Calculated properties

With DFT-PBEsol, we obtain for tetragonal Fe5Co4Pt [P4/mmm, #123] a volume of the conventional unit cell (Z = 1) of 114.6 Å³ and a volume per atom of 11.46 Å³.
With r²SCAN+rVV10, we obtain for rhombohedral ScInS2 [R-3m, #166] a volume of the conventional unit cell (hexagonal axes, 12 atoms) of 267.2 Å³.
With MS-B86bl, we obtain for Sc2GaCu3O6 [C2/m] a volume of the conventional unit cell (24 atoms) of 301.0 Å³ and a volume per atom of 12.54 Å³.
Calculations on rhombohedral Pd6Al [R-3m, #166] with r²SCAN+rVV10 yield a volume of the conventional unit cell (hexagonal axes) of 307.0 Å³ and a number of formula units Z of 3.
Calculations on tetragonal ZnCu4S4Te [I-4, #82] with MACE-MPA-0 (machine-learned potential) yield a volume of the conventional unit cell (Z = 2) of 395.3 Å³.
With DFT-r2SCAN, we obtain for orthorhombic nickel ditelluride (NiTe2) [Pnma, #62] a volume of the conventional unit cell (12 atoms) of 274.2 Å³ and a volume per atom of 22.85 Å³.
With DFT-r2SCAN, we obtain for monoclinic Fe2Pd2PtAl [P2/m, #10] a volume of the conventional unit cell (Z = 1) of 83.40 Å³.
Calculations on NiAuNO5 [P1] with r²SCAN+rVV10 yield a volume of the conventional unit cell (Z = 10) of 1018 Å³ and a volume per atom of 12.73 Å³.
Calculations on Sr2PdAg [P4/mmm] with SCAN yield a volume of the conventional unit cell of 108.4 Å³ and a number of formula units Z of 1.
With rev-vdW-DF2, we obtain for trigonal WTaSTe3 [P3m1, #156] a volume of the conventional unit cell of 144.2 Å³ and a number of atoms in the cell of 6.
With MS2, we obtain for rosiaite-type strontium metaantimonate a volume of the conventional unit cell (Z = 1) of 131.6 Å³.
Calculations on orthorhombic Mg4CdO5 [Immm, #71] with DFT (LDA) yield a volume of the conventional unit cell of 197.2 Å³ and a number of formula units Z of 2.
With DFT-r2SCAN, we obtain for tetragonal MoSn16Ge8Si7 [P-4, #81] a volume of the conventional unit cell (32 atoms) of 904.6 Å³.
Calculations on orthorhombic TlFe3F9 [Amm2, #38] with r²SCAN+U yield a volume of the conventional unit cell (26 atoms) of 388.4 Å³.
Calculations on tetragonal MnCo2Sn [P4/mmm, #123] with HSE03 (remark: doubtful) yield a volume of the conventional unit cell (Z = 1) of 58.15 Å³.
Calculations on tetragonal molybdenum dioxide with DFT-PBEsol yield a volume of the conventional unit cell (6 atoms) of 67.51 Å³.